alpha-Bi2O2(SeO3) (Aem2, No. 39) / r2SCAN+rVV10 / C_v(50 K): 51.2 J/(mol K) / C_v(100 K): 92.0 J/(mol K) / C_v(200 K): 138.4 J/(mol K) / C_v(298 K): 162.4 J/(mol K) / C_v(600 K): 188.0 J/(mol K) / C_v(1000 K): 195.2 J/(mol K)
tetragonal Y3Ru2Ni (P4/mmm, No. 123) / PBEsol+DMFT / Sommerfeld coefficient γ: 6.048 mJ/(mol K²)
CuGa3P2Se2 (P-4m2) / r2SCAN meta-GGA / C_v(50 K): 51.2 J/(mol K) / C_v(100 K): 109.6 J/(mol K) / C_v(200 K): 163.2 J/(mol K) / C_v(298 K): 181.6 J/(mol K) / C_v(600 K): 194.4 J/(mol K) / C_v(1000 K): 197.6 J/(mol K)
orthorhombic MnPtZn (Imm2, No. 44) / r2SCAN meta-GGA / hull distance: 36 meV atom⁻¹ / E_coh: 4.01 eV/atom / DOS at E_F: 0.35 per eV per atom / γ_band: 2.46 mJ/(mol K²) / crystallographic density D_x: 12.08 g cm⁻³ / ΔH_f (incl. SOC): -0.529 eV/atom
hexagonal AlTe (P6_3/mmc, No. 194) / self-consistent phonons (a learned potential corrected by r2SCAN+rVV10, on DFT's structure as the potential relaxed it when warm) / minimum T with no imaginary phonon modes (SCPH + r²SCAN-corrected MLIP): 0.0 K / σ^A (600 K, SCPH, r2SCAN-corrected MLIP, no zero-point motion): 0.27 / SCPH static frequency of the lowest cell-doubling phonon at 600 K with an r2SCAN-corrected MLIP: 9 cm-1 / static frequency of the lowest-lying zone-centre optic mode at 600 K by SCPH with an interatomic potential corrected to the r2SCAN level: 13 cm-1 / lowest static mode wavenumber in the superlattice at 600 K from SCPH using an r2SCAN-corrected machine-learned force field: 9 cm-1 / vibrational entropy at 600 K by SCPH in a potential corrected to r2SCAN: 104.0 J/(mol K)
orthorhombic ZrTiIr (Imma, No. 74), -1% biaxial strain in the (001) plane / PBEsol+DMFT / Sommerfeld coefficient γ: 6.186 mJ/(mol K²)
tetragonal PdAlCrO6 (P4_2nm, No. 102) / r2SCAN meta-GGA / C_v(50 K): 7.2 J/(mol K) / C_v(100 K): 39.6 J/(mol K) / C_v(200 K): 109.8 J/(mol K) / C_v(298 K): 153.9 J/(mol K) / C_v(600 K): 202.5 J/(mol K) / C_v(1000 K): 216.0 J/(mol K)
Pd2PtF9 (P321) / PBEsol+DMFT / Sommerfeld coefficient γ: 30.97 mJ/(mol K²)